## VIrIn7O8 (space group #216)
r2SCAN+U and HSE06 results
elastic constant C11: 235 GPa
elastic constant C12: 81.0 GPa
elastic constant C44: 36.4 GPa

## PdK2RbF5 (space group #127)
r2SCAN results
elastic constant C11: 46.7 GPa
elastic constant C12: 18.1 GPa
elastic constant C13: 24.3 GPa
elastic constant C33: 58.6 GPa
elastic constant C44: 14.4 GPa
elastic constant C66: 17.6 GPa